Simulation summary

intermetallic Hf2RuRh [Fm-3m, no. 225] by r2SCAN => electron-phonon coupling parameter 0.572, electronic MFP λe (T = 300 K) 4.797 nm
Ti2TaAl3 [Cmmm] by r2SCAN => electron-phonon coupling parameter 0.447, electronic MFP λe (T = 300 K) 7.025 nm
B19 VPt by r2SCAN => electron-phonon coupling parameter 0.724, electronic MFP λe (T = 300 K) 3.884 nm
intermetallic ScCu4Al [F-43m, no. 216] by r2SCAN (remark: doubtful) => electron-phonon coupling parameter 0.091, electronic MFP λe (T = 300 K) 27.16 nm